Computed values

Q: What does PET-OMat-S (machine-learned potential) give for Ru6Al (space group No. 148)?
A: The unit cell volume (hexagonal axes, 21 atoms) is 301.4 Å³.